Crystal	Symmetry	Functional	Relative width of the superconducting gap distribution on the Fermi surface in r2SCAN, with any spin-orbit coupling correction [%]	Intrinsic London penetration depth from r²SCAN, with any correction for spin-orbit coupling [nm]	Clean-limit coherence length (r2SCAN, with any SOC correction) [nm]	Product λ⟨ω²⟩ of EPC constant and mean square phonon frequency in r2SCAN, with any SOC correction [meV²]	α²F-weighted log-average phonon energy from r2SCAN, including any correction for SOC [meV]	Bc(0 K) [mT]
YZr2N3	I4/mmm, no. 139	r2SCAN	38	41	85	961	29.0	73